1. L12 CrPt3: DFT (r2SCAN) Cr spin magnetic moment m_s 3.27 μ_B [experimental value: ordered moment = 2.22 μB (for Cr, 300 K, ordered alloy)]
2. K3CrRh2Se6 (space group C2/m): DFT (r2SCAN) average spin moment m_s per Cr site including the moments it induces 3 μ_B
3. Pd14AgGe (space group Amm2): DFT (r2SCAN) V/N 15 Å³/atom
4. K4Cu3CdF12 (potassium copper cadmium fluoride) (space group Im-3m): r2SCAN+U 2p-projected electron count per F site in the occupied bands 5.8, VBM-referenced center of mass of the occupied F 2p partial DOS -3.87 eV
5. zircon-type LuVO4, missing vanadium atom (Va_V): hybrid DFT (HSE06) (remark: further charges may be stable) (2+/+) double donor level above the valence band 1.58 eV, (2+/+) double donor level below the conduction band 2.90 eV, (+/-) transition level above the valence band 3.23 eV, (+/-) transition level below the conduction band 1.25 eV, (-/3-) transition level above the valence band 3.97 eV, (-/3-) transition level below the conduction band 0.50 eV
6. Al1 Fr1 H8 N4 (space group P4/n): r2SCAN+rVV10 basal-plane hole effective mass 12 m₀, effective hole mass along the crystallographic c axis 4.0 m₀
7. MnAl2Ge (manganese aluminum germanide) (space group Cmcm): r2SCAN, at 300 K with vibrations mean atomic volume at T = 300 K (r²SCAN, lattice vibrations included) 15.18 Å³/atom
8. Hf5Mn4Fe intermetallic (space group P4/mmm): HISS (remark: doubtful: it relaxed to a cell whose proportions differ from the given one's by over 8%) density of states within about 0.2 eV of the Fermi energy 0.351 states/eV per atom, spin polarization near E_F -1.16 %, largest on-site spin moment 4.498 μ_B
9. AuRh2Te4 (gold rhodium telluride) (space group C2/m): DFT (r2SCAN) optical absorption per unit volume of a small spherical particle in water between 400 and 700 nm 18 μm²/μm³, optical absorption per unit volume of a small spherical particle in water between 700 and 1350 nm 5.2 μm²/μm³
10. HfZr3N (space group Pm-3m): DFT (r2SCAN) SC gap 0.23 meV, spread in the pairing gap Δ 63 %, λ_L 56 nm, superconducting coherence length 240 nm, electronic heat capacity coefficient renormalised by electron-phonon coupling 16 mJ/(K² mol of formula units), density of states at the Fermi level for both spins 0.89 per eV per atom
11. CaFeSnF6 (calcium iron tin fluoride) (space group P42nm): r2SCAN+U computed E_gap 3.5 eV
12. In2PbBr2I2 (space group C2/m), +1.6% biaxial strain in the (100) plane: DFT (r2SCAN) maximum first-shell bond length around lead 3.233 Å, (100) out-of-plane strain -1.637 %
13. Li8TaNb7O24 (lithium tantalum niobium oxide) (space group R3), Ta-on-Nb antisite (Ta_Nb), crystallographic site 9b, atomic coordinates (0.0, 0.5, 0.28): hybrid DFT (HSE06) (remark: further charges may be stable) (4+/0) transition level above the valence band 0.98 eV, (4+/0) transition level below the conduction band 4.14 eV
14. P2 Rb1 S7 Sn1 (space group C2): r2SCAN+rVV10 shifted to the HSE06 gap computed onset energy in excess of the band gap E_g 0.20 eV, lowest photon energy with direct absorption coefficient α_dir ≥ 10 μm⁻¹ 0.71 eV, absorption coefficient at 589 nm from direct transitions 1.6 per μm, ideal solar cell efficiency for a 0.5 μm thick absorber with direct absorption only 4.7 %
15. C1 Ge3 (space group R-3m), (0001) plane strained biaxially by +0.8%: TM computed E_gap 0.0 eV
16. chalcopyrite CuInS2 (space group I-42d), holes: HSE06 + spin-orbit coupling thermoelectric power (TEP) at 900 K with doping of 1e+18 per cubic centimetre 734 μV K⁻¹, thermoelectric power (TEP) at 900 K with doping of 1e+19 per cubic centimetre 543 μV K⁻¹, thermoelectric power (TEP) at 900 K with doping of 1e+20 per cubic centimetre 346 μV K⁻¹, thermoelectric power (TEP) at 900 K with doping of 1e+21 per cubic centimetre 162 μV K⁻¹
17. AlLaSn intermetallic (space group P63/mmc): SevenNet-0 (machine-learned potential) V/N 27 Å³/atom
18. C24H20AlCl4P (space group I-4): r2SCAN+rVV10 electron effective mass along the c axis 2.6 m₀
19. BaCa4Ag2 intermetallic (space group P21/m): DFT (r2SCAN) shortest Ca–Ag distance 3.10 Å, shortest Ba–Ag distance 3.38 Å
20. Ti5Ni3 intermetallic (space group P4/mmm): hybrid DFT (HSE06) softest optical mode frequency at q = 0 (negative if unstable) 67.32 cm⁻¹
21. Pb3 S3 Se1 Zn1 (space group R3m): DFT (LDA) (remark: doubtful: it includes the strain energy of another functional's geometry) E_form -0.6 eV per atom
22. double perovskite Sr2YSbO6: DFT (r2SCAN) m_e* along b 0.44 m₀, CB effective mass m_e* at 9° from the a* direction 0.46 m₀, effective mass of electrons at an angle of 9° to the crystallographic c axis 0.47 m₀
23. Al7 Si1 Sr2 (space group P-4m2): DFT (PBEsol) electrical resistivity at 300 K 32 uOhm cm
24. BaLa2Cr2O7 (space group I4/mmm): r2SCAN+U (remark: without LO-TO splitting) highest-frequency Γ mode without LO–TO splitting 631 cm⁻¹
25. (1 0 0) schafarzikite-type MnSb2O4 surface, outermost layer SbO2, subsurface Sb: r2SCAN+U occupied surface-state energy relative to the VBM 0.61 eV, direction-averaged surface stress (tensile positive) 0.0 N/m
26. RuRh3Ga4 intermetallic (space group P4/mmm): DFT (r2SCAN) imaginary part of the interband dielectric function at 0.5 eV 16, imaginary part of the interband dielectric function at 0.75 eV 20, imaginary part of the interband dielectric function at 1 eV 20, imaginary part of the interband dielectric function at 1.25 eV 19, imaginary part of the interband dielectric function at 1.5 eV 17, imaginary part of the interband dielectric function at 2 eV 16
27. glauberite (Na2Ca(SO4)2): DFT (r2SCAN) 3p-projected electron count per S site in the occupied bands 1.2, VBM-referenced center of mass of the occupied S 3p partial DOS -5.82 eV, 2p-projected electron count per O site in the occupied bands 5.0, VBM-referenced center of mass of the occupied O 2p partial DOS -2.53 eV
28. MoSe2 on Mo0.75W0.25Te2: r2SCAN+rVV10 with HSE06 band edges (remark: this method failed a lab check: barrier for holes) valence band offset E_v(Mo0.75W0.25Te2) − E_v(MoSe2) 0.554 eV
29. ZrAuSn intermetallic (space group P63/mmc): DFT (r2SCAN) V/N 21 Å³/atom
30. AgAlO2 (silver aluminum oxide) (space group Pna21), O self-interstitial (O_i), in equilibrium with the competing phases the host would decompose into: r2SCAN with HSE06 band edges formation energy (charge +1, Fermi level at VBM) 1.17 eV, formation energy (charge -1, Fermi level at VBM) 3.50 eV, formation energy (charge -2, Fermi level at VBM) 5.83 eV
31. Ca1 O12 P3 V2 (space group C2): r2SCAN+U magnetization M 0.0 Bohr magnetons per atom
32. C16H12FeN8 (space group C2/c): r2SCAN+rVV10 effective hole mass along the crystallographic c axis 4.4 m₀